According to r²SCAN with HSE06 band edges, tungsten substituting for antimony in PbSb2O6-type CaSb$_{2}$O$_{6}$ has a no-phonon line energy for hole trapping by the defect in charge state 0 of 3.73 eV, a Franck-Condon shift d$_{FC}$ for capture of a hole by a center of charge 0 of 0.81 eV, a mean phonon energy ħω for hole capture at q = 0 of 82 meV, a Huang–Rhys factor S (lower bound, hole capture, q = 0) of 9.9, a classical nonradiative hole-trapping barrier (defect charge 0 before capture) of 2.64 eV and a free-to-bound emission peak (radiative hole capture, initial q = 0) of 2.92 eV.

At the r²SCAN + SOC level, rhombohedral Zr$_{3}$Al$_{4}$C$_{6}$ (R$\bar{3}$m) (remark: The undoped crystal's own electrons and holes change the coefficient by 10 μV/K or more up to 10²¹ per cm³ at 300 K, up to 10²¹ at 600 K and up to 10²¹ at 900 K, and the second set's often at heavier doping and lower temperature too. Those values hang on the overlap, and on giving electrons and holes the same relaxation time. r2SCAN can close a real gap. HSE06 gives these bands no gap) shows a n$_{i}$ at 300 K of 1.5e+21 cm^-3, a n$_{i}$ at 600 K of 1.5e+21 cm^-3 and a n$_{i}$ at 900 K of 1.5e+21 cm^-3.

According to r2SCAN, trigonal Pr$_{2}$O$_{2}$(CN$_{2}$) (P$\bar{3}$m1) has an electron effective mass m* of 1.10 m_0.

According to optB88-vdW, GaAl3AsSb3 (P3m1) has a lowest zone-center optical phonon frequency (negative if imaginary) of 27.66 cm-1.

According to r2SCAN, rhombohedral Eu$_{3}$Lu$_{2}$Sb$_{3}$O$_{14}$ (R$\bar{3}$m) has a net magnetic moment μ of 0.90 μ_B/atom.

At the r2SCAN level, monoclinic Y$_{6}$As$_{3}$P$_{2}$Se (C2/m) shows a bulk resistivity times mean free path along the axis where the product is largest of 46.1 ×10⁻¹⁶ Ω m².

At the r2SCAN level, tetragonal Ti$_{9}$ZnBi$_{2}$ (P4/mmm) shows a Bi quadrupolar coupling constant C$_{Q}$ (absolute value) of 112 MHz and a frequency of the uppermost Bi NQR line of 18.6 MHz.

According to r2SCAN, RbKMgSnTe4 (P4222) has a formation energy from the elements of -0.85 eV per atom.

According to rVV10, CaMgVI6 (P312) has a lowest zone-center optical phonon frequency (negative if imaginary) of 43.33 cm-1.

At the r2SCAN level, tetragonal Hf$_{2}$WZn (P4/mmm) shows a C$_{abs}$/V of a small sphere in water (400–700 nm) of 12 μm²/μm³ and a C$_{abs}$/V of a small sphere in water (700–1350 nm) of 7.6 μm²/μm³.

At the r²SCAN with HSE06's shift level, glassy Si$_{0.89}$B$_{0.11}$O$_{0.4}$N$_{1.03}$ (remark: a learned potential made the glass) shows a calculated Tauc gap energy E$_{T}$ of 4.546 eV and an optical constant n at 633 nm of 1.916.

At the r2SCAN level, Mg2Pt2Ga (C2/c) shows an average volume per atom of 17.5 A^3/atom.

According to r²SCAN+rVV10, C11H9F2NO2 (P-1) has an EFG V$_{zz}$ (N) of -5.86 ×10²¹ V/m², a η$_{Q}$(N) of 0.36, a N quadrupolar coupling constant C$_{Q}$ (absolute value) of 2.89 MHz and a frequency of the uppermost N NQR line of 2.43 MHz.

According to r²SCAN+U, monoclinic NaTl$_{2}$Cr$_{3}$F$_{12}$ (C2/m) has a convex hull distance ΔE$_{hull}$ of 6 meV per atom, a ρ of 4.95 g cm⁻³ and a DFT+SOC formation energy of -2.814 eV per atom.

Measurements on CrB (orthorhombic, Bf type, Cmcm) at ambient pressure find a band gap of 0 eV (metallic, no gap). According to vdW-DF3-opt1, tetragonal CrB (10 GPa) has a calculated VBM–CBM gap of 0.00 eV.

At the r2SCAN level, monoclinic Mg$_{4}$Zn$_{3}$Sb$_{2}$O$_{12}$ (C2/c) shows an average volume per atom of 11.2 A^3/atom.

At the r2SCAN level, Zr6ZnBi (Pm-3) shows an optical reflectivity R at 450 nm of 53 %, an optical reflectivity R at 550 nm of 60 %, an optical reflectivity R at 633 nm of 62 % and an optical reflectivity R at 650 nm of 62 %.

According to r2SCAN, alpha-ZrF$_{4}$ has an electron Fröhlich coupling constant of 6.51 and an effective longitudinal optical phonon frequency of 66 meV.

According to HSE06, trigonal Ba$_{4}$LaTiNb$_{3}$O$_{15}$ (P3m1) has a calculated VBM–CBM gap of 4.17 eV.

According to r²SCAN with HSE06 band edges, magnesium substituting for indium in monoclinic BaIn$_{2}$O$_{4}$ (P2$_{1}$/m) (2e site (0.84, 0.25, 0.89)) has a ZPL position for electron capture by a center of charge 0 of 2.69 eV, a relaxation energy E$_{rel}$ (electron capture, initial charge 0) of 0.88 eV, a mean phonon energy ħω for electron capture at q = 0 of 42 meV, a S (Huang–Rhys, lower bound) for e⁻ capture at q = 0 of 21.0, a classical barrier height E$_{b}$ for radiationless electron capture at defect charge 0 of 0.94 eV and a peak emission energy E$_{em}$ for electron capture at charge 0 (if radiative) of 1.82 eV.

According to r²SCAN+rVV10 with HSE06 band edges, scandium substituting for magnesium in cubic MgTe (F$\bar{4}$3m) has a no-phonon line energy for hole trapping by the defect in charge state 0 of 2.46 eV, a Franck-Condon shift d$_{FC}$ for capture of a hole by a center of charge 0 of 0.30 eV, a mean phonon energy ħω for hole capture at q = 0 of 25 meV, a Huang–Rhys factor S (lower bound, hole capture, q = 0) of 12.1, a classical nonradiative hole-trapping barrier (defect charge 0 before capture) of 3.83 eV and a free-to-bound emission peak (radiative hole capture, initial q = 0) of 2.16 eV.

At the r²SCAN + SOC level, electron transport in orthorhombic Rb$_{2}$AgNbS$_{4}$ (Fddd) shows a 300 K Seebeck coefficient when doped to 1e+18 carriers per cubic centimeter of -713 μV K⁻¹, a 300 K Seebeck coefficient when doped to 1e+19 carriers per cubic centimeter of -515 μV K⁻¹, a 300 K Seebeck coefficient when doped to 1e+20 carriers per cubic centimeter of -317 μV K⁻¹ and a 300 K Seebeck coefficient when doped to 1e+21 carriers per cubic centimeter of -121 μV K⁻¹.

According to HSE06, rhombohedral Bi$_{3}$PTe$_{6}$ (R3m) has a calculated minimum direct band gap of 0.491 eV.

Measurements on BaSe (phase not stated) find a smallest direct gap of 3.66 eV (2 K, at X). According to HSE06, hexagonal BaSe (P6$_{3}$/mmc) has a calculated minimum direct band gap of 2.880 eV.

At the r²SCAN+rVV10 level, Ti6CuGa2 (P-62m) shows an average volume per atom of 15.9 A^3/atom.

According to PBEsol, GdVO4 (I41/amd) has an electron effective mass m* of 1.02 m_0.

At the r²SCAN+rVV10 shifted to the HSE06 gap level, rhombohedral NaLi$_{2}$BiBr$_{6}$ (R3) shows a direct-transition absorption onset at α = 1 × 10⁴ cm⁻¹ of 4.37 eV, a calculated energy difference ΔE (absorption onset minus band gap) of 0.23 eV, a direct-transition absorption onset at α = 10 × 10⁴ cm⁻¹ of 4.39 eV, an α$_{dir}$(589 nm) of 0.00 per μm and a photovoltaic efficiency limit of a 0.5 μm film from direct optical transitions of 0.0 %.

According to r2SCAN, Y2Al2Ge3 (C2/m) has a bulk resistivity times mean free path along the axis where the product is largest of 42.0 ×10⁻¹⁶ Ω m².

At the PBEsol level, neutral interstitial hydrogen in tetragonal LaRuRhAs$_{2}$ (I$\bar{4}$m2) (relative to the pure elements, supercell of 25 atoms) shows a defect formation energy of 0.28 eV.

According to r²SCAN+rVV10, monoclinic Ca$_{3}$Pb$_{3}$Bi$_{6}$Te$_{16}$ (001) (C2/m) has an E$_{vac}$ − E$_{F}$ of 5.92 eV.

According to r2SCAN, KSbP2S6 (P21) has an electron effective mass m* of 3.50 m_0.

At the G0W0 from r²SCAN, before the exciton level, monoclinic C$_{6}$H$_{5}$OF (P2$_{1}$) shows a calculated fundamental gap from G0W0 without electron–hole interaction of 6.65 eV.